Within r²SCAN, Zn<sub>4</sub>Au<sub>3</sub>Ba<sub>2</sub>Ge [No. 115] is found to have a theoretical E<sub>gap</sub> with SO coupling of 0.00 eV.
SnMn<sub>4</sub>Hf [No. 216] was studied in r²SCAN, where its theoretical E<sub>gap</sub> with SO coupling equals 0.00 eV.
tristrontium dibismuthide [No. 148] was studied in HSE06, where its theoretical E<sub>gap</sub> with SO coupling equals 0.23 eV.
Fe<sub>8</sub>TaZr<sub>3</sub> [No. 160] was studied in r²SCAN, where its theoretical E<sub>gap</sub> with SO coupling equals 0.00 eV.
Within r²SCAN, Ba5Pd2Sb [I4/mcm] is found to have a theoretical E<sub>gap</sub> with SO coupling of 0.00 eV.
CuTlF<sub>4</sub> [No. 140] was studied in r²SCAN, where its theoretical E<sub>gap</sub> with SO coupling equals 0.00 eV.
Within r²SCAN, InPt<sub>3</sub>Sb<sub>2</sub> [No. 63] is found to have a theoretical E<sub>gap</sub> with SO coupling of 0.00 eV.
The random-alloy phase of LaIn<sub>0.875</sub>Sc<sub>0.125</sub>O<sub>3</sub> [No. 62] was studied in HSE06, where its theoretical E<sub>gap</sub> with SO coupling equals 4.65 eV.